We ran PBEsol on CdLaYAl (F-43m) and found that its conventional cell volume is 416.1 Å³ and its number of atoms in the cell is 16.

We ran Vashishta (force field) on 15R-SiC and found that its conventional cell volume (hexagonal axes) is 309.2 Å³ and its number of formula units Z is 15.

We ran r2SCAN on MgCu2Cd (Fm-3m) and found that its conventional cell volume (16 atoms) is 245.5 Å³.

We ran r2SCAN on La2PdGa2 (C2/m) and found that its conventional cell volume is 501.6 Å³ and its number of formula units Z is 4.